Computed values

With r²SCAN, we obtain for sodium zirconium oxide (Na2ZrO3) (space group C2/m, #12) a hole self-trapping energy of 0.87 eV and a self-trapped hole level depth of 2.49 eV.

With r²SCAN, we obtain for barium pyroarsenate (Ba2As2O7) (space group Pnma, #62) a hole self-trapping energy of 0.84 eV and a self-trapped hole level depth of 2.29 eV.

Calculations on ordered Cs0.2K0.8F (space group I4/m, #87) with r²SCAN yield a hole self-trapping energy of 1.07 eV and a self-trapped hole level depth of 4.09 eV.

Calculations on calcium magnesium dioxide (CaMgO2) (space group R-3m, #166) with r²SCAN yield a hole self-trapping energy of 0.35 eV and a self-trapped hole level depth of 1.36 eV.

With r²SCAN, we obtain for Tl2TiF6 (space group P-3m1, #164) a hole self-trapping energy of 1.25 eV, a self-trapped hole level depth of 2.96 eV and an activation energy for hole hopping of 0.48 eV.

With r2SCAN+rVV10, we obtain for BaBr2·2H2O (space group I4mm, #107) a hole self-trapping energy of 0.82 eV and a self-trapped hole level depth of 2.28 eV.

With r²SCAN, we obtain for KSc2F7 (space group Cmmm, #65) a hole self-trapping energy of 1.99 eV and a self-trapped hole level depth of 4.69 eV.

With r²SCAN, we obtain for LiZnAlF6 (space group P2, #3) a hole self-trapping energy of 1.37 eV.

With r²SCAN, we obtain for griceite (lithium fluoride) a hole self-trapping energy of 1.82 eV and a self-trapped hole level depth of 4.91 eV.

Calculations on lithium cesium tungstate (CsLiWO4) (space group I-4, #82) with r²SCAN yield a hole self-trapping energy of 0.73 eV and a self-trapped hole level depth of 1.55 eV.

With r²SCAN, we obtain for tetragonal potassium antimony hexafluoride (space group P4_2/mcm, #132) a hole self-trapping energy of 1.88 eV and a self-trapped hole level depth of 4.75 eV.